## SnZnCu2Se4 [Fmm2]
r2SCAN results
unit cell volume: 739.9 Å³
number of formula units Z: 4

## Pb3SnCGe3 [P3m1]
HSE06 results
unit cell volume (Z = 1): 218.7 Å³

## PdFeTlF6 [Pmmm]
r2SCAN+U results
unit cell volume (Z = 1): 140.5 Å³

## Ru2Zn5Ca3O12 [R32]
r2SCAN results
unit cell volume (hexagonal axes, Z = 3): 775.9 Å³